{"compound": "Rh3Ga", "space_group": "Pm-3m", "method": "r²SCAN", "volume [Å³/atom]": 13.8}
{"compound": "FeRhPt14", "space_group": "Amm2, #38", "method": "r²SCAN", "plasma frequency [eV]": 4.95, "rms Fermi velocity [×10⁵ m/s]": 3.43, "resistivity times mean free path [×10⁻¹⁶ Ω m²]": 7.95, "lowest plasma frequency [eV]": 3.83, "highest plasma frequency [eV]": 5.49, "resistivity times mean free path along best axis [×10⁻¹⁶ Ω m²]": 6.83}
{"compound": "Al2SbP", "space_group": "I-42d, #122", "method": "derived from AMSET without the carriers' screening of phonons (r2SCAN's bands fitted to HSE06's, with spin-orbit coupling), and from the phonons' Boltzmann equation (r2SCAN+rVV10)", "peak figure of merit with holes at 600 K for the lattice scaled from 300 K": 0.113}
{"compound": "Ba2US6", "space_group": "P42/nmc, #137", "method": "HSE06", "calculated band gap [eV]": 1.86}
{"compound": "(111)-oriented ZnCo2S4 surface", "space_group": "Fd-3m, #227", "system": "spin-unpolarized", "method": "r²SCAN", "surface energy [J/m2]": 1.19}
{"compound": "BiAl4Sn3P4S20Br", "space_group": "P1, #1", "method": "HSE06", "calculated least direct gap [eV]": 2.07}
{"compound": "Cd2SnGeP4", "space_group": "I-4", "method": "r2SCAN+SOC", "remark": "The undoped crystal's own electrons and holes change the coefficient by 10 μV/K or more up to 10¹⁸ per cm³ at 900 K, and the second set's often at heavier doping and lower temperature too. Those values hang on the gap, and on giving electrons and holes the same relaxation time. r2SCAN usually makes a gap too narrow. HSE06 gives these bands a gap of 1.44 eV", "undoped Seebeck coefficient (600 K) [μV/K]": -546, "undoped Seebeck coefficient (900 K) [μV/K]": -344}
{"compound": "Tl3AsSe3", "space_group": "P213", "method": "HSE06", "calculated least direct gap [eV]": 1.74, "lab value": "Tl3AsSe3 (R3m): band gap = 1.3 eV"}
{"compound": "Sc2GeO5", "space_group": "C2/c, #15", "system": "conduction-band electrons", "method": "r2SCAN+SOC", "Seebeck coefficient at 900 K (doping 1e+18 per cm³) [μV/K]": -771, "Seebeck coefficient at 900 K (doping 1e+19 per cm³) [μV/K]": -573, "Seebeck coefficient at 900 K (doping 1e+20 per cm³) [μV/K]": -376, "Seebeck coefficient at 900 K (doping 1e+21 per cm³) [μV/K]": -187}
{"compound": "TbAl2Ge2", "space_group": "P-3m1, #164", "method": "r²SCAN", "interband ε2 (3 eV)": 18, "interband ε2 (5 eV)": 13}
{"compound": "Ca5P8", "space_group": "C2/m", "method": "r2SCAN+SOC", "undoped Seebeck coefficient (best conducting, 900 K) [μV/K]": -412, "undoped Seebeck coefficient (second, 900 K) [μV/K]": -250, "undoped Seebeck coefficient (third, 900 K) [μV/K]": -254}
{"compound": "8H-SiC", "method": "r²SCAN", "remark": "signs depend on the cell's orientation", "ions' part of the Pockels coefficient (r33) [pm/V]": 0.64, "ions' part of the Pockels coefficient (r13) [pm/V]": -0.25, "ions' part of the Pockels coefficient (r51) [pm/V]": -0.25}
{"compound": "Na3MnNp2Te6", "space_group": "C2/m, #12", "method": "r2SCAN+rVV10", "states at the Fermi level per eV per atom of its element (Mn 3d)": 0.074, "states at the Fermi level per eV per atom of its element (Np 6d)": 0.058, "states at the Fermi level per eV per atom of its element (Np 5f)": 0.59, "states at the Fermi level per eV per atom of its element (Te 5s)": 0.003, "states at the Fermi level per eV per atom of its element (Te 5p)": 0.22}
{"compound": "K2TiBr6", "space_group": "I4/m, #87", "method": "HSE06", "calculated smallest direct gap [eV]": 2.833, "median energy of the optical transitions [eV]": 8.146}
{"compound": "Ti8GeSi7", "space_group": "P-1", "method": "r²SCAN", "mean Bader basin volume (Ti) [Å³]": 10.7, "mean Bader basin volume (Ge) [Å³]": 19.8, "mean Bader basin volume (Si) [Å³]": 19.0}
{"compound": "La2Au3Si3", "space_group": "Pmmn, #59", "method": "r²SCAN", "resistivity times mean free path along worst axis [×10⁻¹⁶ Ω m²]": 46.0}